DFT results

At the SevenNet-l3i5 (machine-learned potential) level, hexagonal TiN (P63/mmc, no. 194) shows a unit-cell volume of 38.77 Å³, a number of atoms in the cell of 4 and a volume per atom of 9.693 Å³.
At the r2SCAN level, monoclinic Ba3YN3 (P21/c, no. 14) shows a unit-cell volume of 663.6 Å³ and a number of atoms in the cell of 28.
According to r2SCANh, triclinic Cd7Si8BiAs4P12 (P1, no. 1) has a unit-cell volume (Z = 1) of 707.2 Å³.
According to PBEsol, orthorhombic Mg2Cu3O5 (Imm2, no. 44) has a unit-cell volume of 210.5 Å³ and a number of formula units Z of 2.
According to PBEsol, monoclinic ordered MgSe0.75Te0.25 (Cm, no. 8) has a unit-cell volume of 445.3 Å³ and a number of atoms in the cell of 16.
At the r2SCANh level, SrSiAs2 (I-42d) shows a unit-cell volume of 405.9 Å³, a number of atoms in the cell of 16 and a volume per atom of 25.37 Å³.
At the HSE06 level, cubic Cu7Al (Fm-3m, no. 225) shows a unit-cell volume (32 atoms) of 391.4 Å³.
At the r2SCAN+SOC level, Mg4La4Zn3CdIn4 (P-43m) shows a unit-cell volume (16 atoms) of 399.3 Å³ and a volume per atom of 24.96 Å³.
According to r2SCAN+rVV10, cubic Cs3InI4 (Im-3m, no. 229) has a unit-cell volume of 707.2 Å³, a number of atoms in the cell of 16 and a volume per atom of 44.20 Å³.
According to LDA, MgLu (R-3m) has a unit-cell volume (hexagonal axes) of 141.8 Å³, a number of formula units Z of 3 and a volume per atom of 23.63 Å³.
According to BLYP, Ti5Si3 (P63/mcm) has a unit-cell volume of 257.1 Å³ and a number of formula units Z of 2.
According to r2SCAN+rVV10, tetragonal CsAu2Sb (P4/nmm, no. 129) has a unit-cell volume (8 atoms) of 267.5 Å³.
According to r2SCAN+rVV10, alpha-MgCl2 has a unit-cell volume (hexagonal axes, 9 atoms) of 199.2 Å³.
According to LDA, trigonal FeI2 (P-3m1, no. 164) has a unit-cell volume of 73.50 Å³, a number of atoms in the cell of 3 and a volume per atom of 24.50 Å³.
According to PBE, pyrophanite (MnTiO3) (R-3, no. 148) has a unit-cell volume (hexagonal axes, Z = 6) of 328.1 Å³.
According to optB86b-vdW, corundum (Al2O3) has a unit-cell volume (hexagonal axes) of 259.5 Å³ and a number of atoms in the cell of 30.